r²SCAN+rVV10 run on C₈H₁₄N₂O₉Sr(20-1) (space group C2/c), terminated by 2 H (out of H₂O), with HO₂ beneath, from the bulk band edges finished: surface ionization energy = 6.54 eV
r²SCAN+rVV10 run on VAgCs₂Te₄(001) (space group Fddd) finished: surface ionization energy = 4.25 eV
DFT (r2SCAN) run on VNbNiO₆(100) (space group C2/m) finished: surface ionization energy = 7.79 eV
sX-LDA run on Na4InBr5 (space group I4/m), (100) surface, 19.2 Å film finished: surface ionization energy = 4.80 eV
hybrid DFT (HSE06) run on MgAl4O7 (space group C2/c), (001) surface, ending in O over 2 O, from the bulk band edges finished: surface ionization energy = 9.20 eV
hybrid DFT (HSE06) run on SrCaZnAs2 (space group Cmc21), (100) surface, ending in SrCaZnAs2 over SrCaZnAs2, from the bulk band edges finished: surface ionization energy = 4.03 eV
DFT (r2SCAN) run on SnZrO₄(111) (space group P2/c) finished: surface ionization energy = 7.20 eV
hybrid DFT (HSE06) run on Na2CdCl4 (space group Pbam), (110) surface, ending in Na over Cl, from the bulk band edges finished: surface ionization energy = 7.65 eV